Simulation summary

According to HSE06, V7Mo (P4/mmm, #123) has a unit cell volume (8 atoms) of 106.4 Å³.

According to SevenNet-l3i5 (machine-learned potential), ordered PbZnS1.5Te0.5 (R3m, #160) has a unit cell volume (hexagonal axes) of 684.8 Å³ and a number of atoms in the cell of 24.

At the WC level, PdAg2Br6 (P-31m, #162) shows a unit cell volume (9 atoms) of 224.6 Å³.

According to PBE+D3(BJ), GaIn2PAs2 (I-4m2, #119) has a unit cell volume (12 atoms) of 307.4 Å³.

According to HISS, NbRh2Zn (P4/mmm, #123) has a unit cell volume (Z = 1) of 57.48 Å³ and a volume per atom of 14.37 Å³.

At the HISS+SOC level, Sr2RhAuN (P4/mmm, #123) shows a unit cell volume (Z = 1) of 109.5 Å³.

According to r²SCAN+rVV10, CaZnBr2 (R-3m, #166) has a unit cell volume (hexagonal axes) of 472.1 Å³ and a number of formula units Z of 3.

At the r2SCAN level, Pb2Sn2ZnTe5 (P3m1) shows a unit cell volume of 334.7 Å³ and a number of formula units Z of 1.

At the r2SCAN level, ZrPdGa (P-62m, #189) shows a unit cell volume of 156.9 Å³ and a number of formula units Z of 3.

At the PET-OMAD-S (machine-learned potential) level, NaHg (Cmcm, #63) shows a unit cell volume of 393.0 Å³, a number of formula units Z of 8 and a volume per atom of 24.56 Å³.

At the r²SCAN+rVV10 level, BaMg2Se3 (Immm, #71) shows a unit cell volume of 313.2 Å³ and a number of atoms in the cell of 12.

According to PBEsol, ordered Mg0.25Zn0.75S0.75Se0.25 (P3m1, #156) has a unit cell volume of 166.4 Å³ and a number of atoms in the cell of 8.

At the r²SCAN+U level, Ba8Mn13Pd3O40 (P2/m) shows a unit cell volume of 794.9 Å³ and a number of formula units Z of 1.

According to MACE-MPA-0 (machine-learned potential), SnO2 (C2, #5) has a unit cell volume (24 atoms) of 665.1 Å³ and a volume per atom of 27.71 Å³.

At the SevenNet-0 (machine-learned potential) level, BaTiF6 (R-3m, #166) shows a unit cell volume (hexagonal axes) of 362.0 Å³ and a number of atoms in the cell of 24.

According to r²SCAN+SOC, KLi2AsBr6 (R-3) has a unit cell volume (hexagonal axes) of 929.5 Å³ and a number of atoms in the cell of 30.